Rb2AtI6Br in P1
functional: r²SCAN, of the electrons alone, at long wavelengths
birefringence δ: 0.758
refractive index (RI): 2.122